r²SCAN+D4 predicts that Ag2Y [I4/mmm, no. 139] has a unit cell volume of 125.8 Å³, a number of formula units Z of 2 and a volume per atom of 20.97 Å³.